Calculated properties

1. ReP4 in Pbca: DFT-r2SCAN energy above the convex hull 0.0 meV atom⁻¹, cohesive energy per atom 4.62 eV per atom, density ρ 6.54 g/cm3, formation enthalpy with spin-orbit coupling -0.379 eV per atom; vs experimental value: density 6.6 g/cm³ (orthorhombic, 298 K, X-ray density)
2. ordered BaSe0.5S0.5 in Pmmn, 600 K: r2SCAN+rVV10 a-axis lattice thermal conductivity 2.6 W m⁻¹ K⁻¹, κL along b 2.7 W m⁻¹ K⁻¹, LTC along the c-axis 2.4 W m⁻¹ K⁻¹
3. Ta2FePdSn2 in I-42d: DFT-r2SCAN computed VBM–CBM gap 0.8 eV
4. NaNbSe2 in P63/mmc, holes: r2SCAN with spin–orbit coupling (remark: The undoped crystal's own electrons and holes change the coefficient by 10 μV/K or more up to 10¹⁸ per cm³ at 600 K and up to 10¹⁹ at 900 K, and the second set's often at heavier doping and lower temperature too. Those values hang on the gap, and on giving electrons and holes the same relaxation time. r2SCAN usually makes a gap too narrow. HSE06 gives these bands a gap of 0.97 eV) Seebeck coefficient (1e+18 cm⁻³ doping, 300 K) 452 μV/K, Seebeck coefficient (1e+19 cm⁻³ doping, 300 K) 258 μV/K, Seebeck coefficient (1e+21 cm⁻³ doping, 300 K) 48 μV/K
5. Be7HgSi8As4P12 in P1: DFT-HSE06 computed VBM–CBM gap 1.4 eV
6. RuPt in Pmma, in the FePt lattice: PBEsol+DMFT maximum PM-phase persistent d-shell moment 0.209 μ_B, instantaneous d-shell moment (maximum over sites) 1.584 μ_B, ratio of the quasiparticle effective mass to the band mass 1.165
7. BaIr2P2 in I4/mmm: PBEsol with spin–orbit coupling resistivity ρa at room temperature 40 micro-ohm cm, c-axis resistivity at room temperature 43 micro-ohm cm
8. hexagonal WSi2: DFT-r2SCAN largest squared electromechanical coupling factor for thickness-shear vibration 0.2 %, maximum effective transverse piezoelectric coefficient e31,f 0.77 C/m2, (e31,f²/ε)_max 1.3 GPa
9. MoTe3S8 in R-3m: r2SCAN+rVV10 magnetic moment per atom 0.2 μ_B/atom
10. Fd-3m LaRh2(110)/F-43m CdTe(110) stack: r2SCAN+rVV10 shortest interatomic distance across the interface 2.62 Å, interface dipole potential -0.442 eV
11. Ti3NbPd2 in P4/mmm: DFT-HSE06 computed VBM–CBM gap 0.0 eV
12. ordered Hf0.5Zr0.5O2 in Pc, pair made of Ta on the Hf site and La on the Hf site, chemically ordered alloy: DFT-HSE06 (remark: some electrons of La_Hf–Ta_Hf(-5) may be the host's own; La_Hf–Ta_Hf(-5) may not be converged; shallow levels aren't counted) lowest stable net charge -5 e
13. Na2SrCeTe4 in P2/m: r2SCAN+rVV10 energy above the convex hull 49 meV atom⁻¹, cohesive energy per atom 3.78 eV per atom, density ρ 4.87 g/cm3, formation enthalpy with spin-orbit coupling -1.460 eV per atom
14. I-42d AgInTe2(110)/F-43m InSb(110) heterojunction: r2SCAN+rVV10 with dielectric-dependent hybrid r2SCAN band edges (remark: not checked against measurements) barrier height for holes going from AgInTe2 to InSb -0.47 eV, barrier height for electrons going from InSb to AgInTe2 0.38 eV
15. TiAl(101) on ThO2(110) (fluorite structure): r2SCAN+rVV10 (remark: this method failed a lab check: a work of adhesion's change between two substrates) work of separation 1.26 J/m^2, effective work of adhesion min(W_sep, 2γ_metal) 1.26 J/m^2, equilibrium contact angle 113 deg
16. ErWC2 in Pnma: DFT-r2SCAN (remark: 4f moments left out) magnetic moment per atom 0.0 μ_B/atom